Calculations on CuSiO3 (copper metasilicate) in Ibam, orthorhombic with MACE-MPA-0+D3(BJ) (machine-learned potential) yield a unit cell volume (40 atoms) of 460.3 Å³.
Calculations on WAg8 in I4/mmm, tetragonal with SevenNet-l3i5 (machine-learned potential) yield a unit cell volume (Z = 2) of 324.0 Å³ and a volume per atom of 18.00 Å³.
With DFT-r2SCAN, we obtain for TiWInC in P63mc, hexagonal a unit cell volume of 116.7 Å³ and a number of atoms in the cell of 8.
With MS2, we obtain for CaMgPd2Al2 in P-3m1, trigonal a unit cell volume of 115.9 Å³, a number of formula units Z of 1 and a volume per atom of 19.31 Å³.
With r²SCAN+rVV10, we obtain for Sr3MgO in Pm-3m a unit cell volume (Z = 1) of 147.3 Å³.
With CHGNet 0.3.0 (machine-learned potential), we obtain for Ag6InSn in Pmm2, orthorhombic a unit cell volume (8 atoms) of 161.2 Å³.
With DFT-r2SCAN, we obtain for Cu4Zr2Se3S3 in Cm, monoclinic a unit cell volume of 483.8 Å³, a number of atoms in the cell of 24 and a volume per atom of 20.16 Å³.
Calculations on Ba3Mo2O9 in R-3c, rhombohedral with DFT-r2SCAN yield a unit cell volume (hexagonal axes, Z = 6) of 1238 Å³.
With DFT-HSE06, we obtain for AgCuHgSnTe4 in I-4, tetragonal a unit cell volume of 514.2 Å³ and a number of formula units Z of 2.
Calculations on Hf2ZrN in Immm, orthorhombic with DFT-HSE06 yield a unit cell volume (Z = 2) of 141.5 Å³.
With r²SCAN+D3(BJ), we obtain for C8H4F2O2 in C2/c, monoclinic a unit cell volume (64 atoms) of 738.4 Å³ and a volume per atom of 11.54 Å³.
With DFT-r2SCAN, we obtain for ZrF4 (zirconium tetrafluoride) in P21/c, monoclinic a unit cell volume of 240.2 Å³, a number of formula units Z of 4 and a volume per atom of 12.01 Å³.
Calculations on Li16Mn7TiTe8O48 in R3 with r²SCAN+U yield a unit cell volume (hexagonal axes, Z = 3) of 2268 Å³.
Calculations on CsPbI3 (cesium lead iodide) in Pm-3m, cubic with MS2 yield a unit cell volume of 248.8 Å³, a number of atoms in the cell of 5 and a volume per atom of 49.76 Å³.
Calculations on RhZnP in Pnma with DFT-r2SCAN yield a unit cell volume of 170.6 Å³, a number of atoms in the cell of 12 and a volume per atom of 14.22 Å³.
Calculations on AuSb2S2 in P21/m, monoclinic with r²SCAN+rVV10 yield a unit cell volume of 237.0 Å³ and a number of formula units Z of 2.
Calculations on Ba2SrSc in F-43m, cubic with LAK yield a unit cell volume of 791.2 Å³ and a number of atoms in the cell of 16.
With r²SCAN+U, we obtain for Li2MnF5 in C2/c, monoclinic a unit cell volume of 335.4 Å³ and a number of atoms in the cell of 32.
With DFT-PBEsol, we obtain for Mg2STe in P-4m2, tetragonal a unit cell volume of 109.9 Å³ and a number of formula units Z of 1.
With rev-vdW-DF2, we obtain for Ge9Te in Cmc21 a unit cell volume of 1006 Å³ and a number of formula units Z of 4.
Calculations on B2CSe in I-42d, tetragonal with DFT-HSE06 yield a unit cell volume of 155.4 Å³, a number of formula units Z of 4 and a volume per atom of 9.710 Å³.
Calculations on NaIH6 in R-3m, rhombohedral with DFT-HSE06 yield a unit cell volume (hexagonal axes) of 455.9 Å³ and a number of atoms in the cell of 24.
With PET-OMat-S (machine-learned potential), we obtain for Y2Al3GaN6 in P1, triclinic a unit cell volume (12 atoms) of 154.1 Å³.
Calculations on Sc3FeSn in Pm-3m, cubic with BLYP yield a unit cell volume (Z = 1) of 115.0 Å³.